DFT results

With LDA, we obtain for B2 MgAg (at 10 gigapascals) a density of states within about 0.2 eV of the Fermi energy of 0.252 states/eV per atom and a ⟨vF⟩ of 13.05 10⁵ m/s. Calculations on Ca2Hg2FeO5 (R-3m, #166) with r2SCAN+U yield a largest atomic magnetic moment of 3.70 μ_B and a Js of 0.00 T. Calculations on NaLu2TaO4F4 (I-42m, #121) with r²SCAN yield a magnetic moment per atom of 0.00 Bohr magnetons per atom. With r2SCAN+rVV10, we obtain for CaPdN (P4/nmm) an average volume per atom of 15.4 A^3/atom. Calculations on Lu6VSb2 (P-62m, #189) (double counting: fixed, kelvin: 600) with PBEsol+DMFT at 600 K with a fixed double counting yield a magnetic-ion share of the DMFT DOS at the gap edge where that share is smaller (0 if gapless or if a wide band sets the gap) of 0.0 %. Calculations on ZnNi4O8 (C2/m, #12) with r2SCAN+U yield a mass per unit volume of 5.31 g cm⁻³ and an electronic density of states at the Fermi level N(EF) of 0.251 per eV per atom. Calculations on the Pt_{Pd} defect in BePdF6 (R-3, #148) (1 of 4 replaced) with PBE yield a lattice parameter a of 4.836 Å, a unit-cell edge length c of 12.79 Å, an average bond length at the dopant site (6 nearest neighbors) of 1.959 Å and a volume change per atom of 0.332 %. Calculations on ScInN2 (P4/nmm, #129) with LAK yield a mh* (harmonic average over directions) of 0.528 m0.